Ca5Nb4O15 (P-3m1)
functional: r²SCAN+rVV10
volume of the conventional unit cell: 301.2 Å³
number of formula units Z: 1

fluorite-type AuIn2
functional: DFT (PBE)
unit-cell volume: 299.9 Å³
number of atoms in the cell: 12
volume per atom: 24.99 Å³

MgSc5Ni3Ag3 (Imm2)
functional: r2SCAN meta-GGA
unit cell volume (24 atoms): 421.2 Å³

AgCuHgSiSe4 (I-4)
functional: r²SCAN+rVV10
unit-cell volume (Z = 2): 379.4 Å³